We ran DFT (LDA) on the Ge<sub>5</sub>S<sub>2</sub>Se<sub>2</sub>Te (010) surface (space group #8) (7.8 Å thick layer) and found that its CBM depth below vacuum is 4.32 eV.

When the W<sub>2</sub>BaTeO<sub>9</sub> (001) surface (space group #4) (terminated by Ba over O, from the bulk band edges) is calculated with DFT (r2SCAN), the CBM depth below vacuum is 2.19 eV.

When the InCu<sub>2</sub>O<sub>4</sub> (110) surface (space group #88) (terminated by O over In, from the bulk band edges) is calculated with DFT (r2SCAN), the CBM depth below vacuum is 5.87 eV.

We ran DFT (r2SCAN) on the barium tellurate (001) surface (space group #14) (terminated by O over Ba, from the bulk band edges) and found that its CBM depth below vacuum is 2.51 eV.

We ran DFT (r2SCAN) on the Zn<sub>4</sub>CdSe<sub>4</sub>S (010) surface (space group #44) (terminated by Se over Zn and CdS, from the bulk band edges) and found that its CBM depth below vacuum is 4.28 eV.

When the SrTeO<sub>3</sub>·H<sub>2</sub>O (100) surface (space group #14) (terminated by H over O, from the bulk band edges) is calculated with r2SCAN+rVV10, the CBM depth below vacuum is 2.25 eV.

When the (100) surface of MgAg2SiS4 (space group I-42m) (11.0 Å film) is calculated with DFT (LDA), the CBM depth below vacuum is 4.73 eV.

We ran vdW-DF3-opt1 on the Zn<sub>2</sub>MgSrF<sub>8</sub> (010) surface (space group #65) (10.6 Å thick layer) and found that its CBM depth below vacuum is 3.47 eV.